Formula	Space group	Case	Theory	Remark	Result
Cu₂Y₂O₂SeS	#99	-	r2SCAN+SOC	-	valence spin splitting 0.00 meV; conduction spin splitting 0.00 meV
RhSeF	#156	calculated at 600 K	r2SCAN+rVV10	-	lattice thermal conductivity 8.6 W/(m K); isotopically pure lattice thermal conductivity 8.6 W/(m K); lattice thermal conductivity in 100 nm grains 6.6 W/(m K); lattice thermal diffusivity 3.4 mm²/s; isochoric heat capacity 2.51 MJ/(m³ K); heat capacity weighted anharmonic linewidth percent of frequency 3.1
hexagonal CdSe(101̄0)/tetragonal Sr₃SiO₅(101) stack	-	-	r2SCAN+rVV10 with HSE06 band edges	-	valence offset (film less substrate) 1.32 eV; conduction offset (film less substrate) -2.84 eV
CrTlTe₂	#164	-	r2SCAN+rVV10	-	field gradient Vzz (Tl) -6.21 ×10²¹ V/m²; field gradient's asymmetry (Tl) 0.00; field gradient Vzz (Cr) 1.15 ×10²¹ V/m²; field gradient's asymmetry (Cr) 0.00; quadrupole coupling size (Cr) 4.16 MHz; highest NQR line (Cr) 2.08 MHz
Al₃RuY₂	#194	-	r2SCAN	-	unscreened plasma energy of free electrons 2.47 eV; least unscreened plasma energy over polarisations 2.21 eV; lowest plasmon 15.46 eV; sunlight absorbed by an opaque piece 44 %; daylight through a 10 nm film 21 %; width of hyperbolic range 0.00 eV
IrCr	#62	-	r2SCAN	-	plasma frequency 2.39 eV; rms Fermi velocity 1.82 ×10⁵ m/s; resistivity times mean free path 17.9 ×10⁻¹⁶ Ω m²; lowest plasma frequency 2.22 eV; highest plasma frequency 2.68 eV; resistivity times mean free path along best axis 15.6 ×10⁻¹⁶ Ω m²
I-42m Cu2HgGeS4(001) on P-4m2 InGaP2(001) [zincblende (100)]	-	-	r2SCAN+rVV10	-	work of separation 1.49 J/m²; shortest distance across 2.24 Å; interface dipole -0.250 eV
ScCo2P2	P4/nmm	-	r2SCAN	-	states at the Fermi level per eV per atom of its element (Sc 3d) 0.54; states at the Fermi level per eV per atom of its element (Co 3d) 0.56; states at the Fermi level per eV per atom of its element (P 3p) 0.19
I-copper tungsten sulfide	-	-	LDA	-	lowest optical phonon at the zone centre (negative if imaginary) 96.59 cm⁻¹
Au₂Ag₅	#139	-	HSE06	-	volume 17.7 Å³/atom
RbFeSe₂O₇	#166	-	r2SCAN+U and HSE06	has imaginary modes	electronic permittivity 3.10; refractive index 1.76; birefringence 0.234; reflectance below the gap 0.076; electronic polarisability 17.2 Å³ per formula unit; highest polar longitudinal frequency 974 cm-1
Au₂Pd₆V	#189	-	r2SCAN	-	states at Fermi level with spin-orbit coupling 0.48 per eV per atom